Simulation summary

When the tantalum palladium nitride Ta3PdN (space group Cmcm) is calculated with r²SCAN, the ⟨q_Bader⟩(Ta) is 1.12 e, the ⟨q_Bader⟩(Pd) is -1.46 e and the ⟨q_Bader⟩(N) is -1.91 e.
We ran r2SCAN+rVV10 with HSE06 band edges on V_{K} in potassium tritelluride (K2Te3) (space group Pnma) (in the growth that favours it most) (remark: further charges may be stable) and found that its formation energy (charge -1, Fermi level at VBM) is 1.17 eV.
We ran r2SCAN with HSE06 band edges on Ge_{P} in mercury lead phosphide HgPbP14 (space group Pnma) (site 4c at 0.09 0.25 0.39, in the growth that favours it most) (remark: further charges may be stable) and found that its formation energy (charge 0, Fermi level at VBM) is 0.89 eV and its formation energy (charge -1, Fermi level at VBM) is 1.62 eV.
When the Mn-Co-Al compound MnCoAl (space group I4mm) is calculated with PBEsol+SOC, the total magnetic moment per atom is 0.98 Bohr magnetons per atom.
When Bi2CuSbO6 (space group P2_1/c) is calculated with r²SCAN, the single-crystal elastic constant C11 is 77.0 GPa, the single-crystal elastic constant C12 is 22.7 GPa, the single-crystal elastic constant C13 is 66.4 GPa, the single-crystal elastic constant C22 is 148 GPa, the single-crystal elastic constant C23 is 99.3 GPa and the single-crystal elastic constant C33 is 228 GPa.
When the Y-Ru-Au-Al compound Y2RuAuAl4 (space group Amm2) is calculated with r²SCAN, the imaginary part of the interband dielectric function at 3 eV is 14 and the imaginary part of the interband dielectric function at 5 eV is 8.0.
When a (110)-oriented surface of Ca-Pd-Ag compound CaPd4Ag (space group F-43m) (2 Pd termination above CaPd2Ag) is calculated with r²SCAN, the workfunction is 4.36 eV.
When BaLaBiNiO6 (space group P1) (at 300 K) is calculated with r2SCAN+U, the lattice thermal conductivity κL is 3.1 W/(m·K), the lattice thermal conductivity κ_pure of isotopically pure material is 3.1 W/(m·K), the phonon thermal conductivity κph in grains of size 100 nm is 2.1 W/(m·K), the phonon thermal diffusivity Dph is 1.2 mm²/s, the ρc_v is 2.52 MJ/(m³ K) and the heat-capacity-weighted mean anharmonic linewidth relative to frequency (%) is 3.9.
When Na4(AsO4)(OH) (space group Pnma) is calculated with r²SCAN, the single-crystal elastic constant C11 is 78.2 GPa, the single-crystal elastic constant C12 is 32.0 GPa, the single-crystal elastic constant C13 is 29.6 GPa, the single-crystal elastic constant C22 is 107 GPa, the single-crystal elastic constant C23 is 34.4 GPa and the single-crystal elastic constant C33 is 89.0 GPa.
We ran r²SCAN on η-AuSn4 (space group Ccce) (+3% uniaxial strain along [010]) and found that its computed bandgap energy is 0.00 eV.
We ran r²SCAN on UB2C (space group R-3m) and found that its absorption cross section per particle volume (C_abs/V) for a small sphere immersed in water, 400 to 700 nm is 15 μm²/μm³ and its absorption cross section per particle volume (C_abs/V) for a small sphere immersed in water, 700 to 1350 nm is 5.4 μm²/μm³.
When BaMo(BO3)2 (space group P-1) is calculated with r2SCAN+U, the ΔEf is -2.69 eV atom⁻¹.
We ran r2SCAN+rVV10 on Sr2PdZn (space group R3m) and found that its principal EFG component Vzz at the Pd site is 6.05 ×10²¹ V/m², its (Vxx − Vyy)/Vzz at the Pd site is 0.00, its absolute value of the nuclear quadrupole coupling constant of palladium is 96.6 MHz, its maximum palladium nuclear quadrupole resonance (NQR) frequency is 29.0 MHz, its principal EFG component Vzz at the Zn site is 7.32 ×10²¹ V/m² and its (Vxx − Vyy)/Vzz at the Zn site is 0.00.
When amorphous AgGeSiSe (atomic ratio Ag:Ge:Si:Se = 12:26:25:37) is calculated with r2SCAN+rVV10 (remark: a learned potential made the glass), the mass density is 4.763 g/cm3, the Young modulus is 45.540 GPa, the mean coordination number ⟨r⟩ is 3.710, the mean bond distance is 2.503 Å and the formation energy E_f is -0.035 eV atom⁻¹.
When Ni3Pt2 (space group P21/m) is calculated with r²SCAN, the net spin moment with SOC is 2.91 μB per formula unit.
We ran r2SCAN+rVV10 with HSE06 band edges on Nd_{Cd} in Cd2SeS (space group P-4m2) (in the growth that favours it most) and found that its formation energy (charge +1, Fermi level at VBM) is -0.19 eV and its formation energy (charge 0, Fermi level at VBM) is 1.55 eV.